Calculated properties

Formula	Space group	Functional	Result
Ag3 F6 K1	#65	r2SCAN	volume of the unit cell (20 atoms) 331.2 Å³; volume per atom 16.56 Å³
Be2 Cd1 S2 Se1	#44	PBEsol+U	conventional cell volume (Z = 2) 215.1 Å³
FeSi-type MnSi	-	MACE-MPA-0 (machine-learned potential)	cell volume V (8 atoms) 94.13 Å³
CsCl-type ScRu	-	PET-MAD-S 1.6 (machine-learned potential)	conventional cell volume (2 atoms) 32.61 Å³
Ba2 Bi1 K1 O1	#123	PBEsol	unit cell volume 151.8 Å³; number of formula units Z 1
Ge1 Hf1 O4	#88	r2SCAN+rVV10	volume of the conventional unit cell 246.2 Å³; number of atoms in the cell 24
O2 Si1	#56	PBEsol	conventional cell volume (Z = 8) 330.5 Å³
C2 N2 S2	#43	r2SCAN+D4	cell volume V (48 atoms) 987.4 Å³